Calculations on La12PdAuIn4 (space group P-62m) with r²SCAN yield a volume of the conventional unit cell of 577.1 Å³ and a number of formula units Z of 1. Calculations on MgZnGe2As4 (space group I-4) with r²SCAN+rVV10 yield a volume of the conventional unit cell of 373.6 Å³, a number of formula units Z of 2 and a volume per atom of 23.35 Å³. With LDA, we obtain for GaAl2As2Bi (space group No. 156) a volume of the conventional unit cell of 149.8 Å³ and a number of formula units Z of 1. Calculations on SnGe4SSe4 (space group C2/m) with GGA-PBEsol yield a volume of the conventional unit cell of 437.9 Å³ and a number of atoms in the cell of 20.